Simulation summary

Q: What does r2SCAN give for Hf2MnFe3 (space group #166)?
A: The energy above hull (E_hull) is 14 meV per atom, the cohesive energy is 5.22 eV/atom, the N(EF) is 0.37 per eV per atom, the γ_band is 5.22 mJ/(mol K²), the mass density is 10.97 g/cm3 and the SOC-corrected formation energy is -0.230 eV/atom.

Task: estimate the r2SCAN result for HfCo4Al3 (space group #123).
Answer: energy above hull (E_hull) 41 meV per atom, cohesive energy 5.01 eV/atom, N(EF) 0.24 per eV per atom, γ_band 4.56 mJ/(mol K²), mass density 8.17 g/cm3 and SOC-corrected formation energy -0.508 eV/atom